r2SCAN+D3(BJ)-ATM predicts that AuRb2CsC4N4 (Cc, No. 9) (remark: doubtful: it includes the strain energy of another functional's geometry) has a mixing energy relative to Cs3AuC4N4 and Rb3AuC4N4 in the R3c structure of 1.795 meV per atom.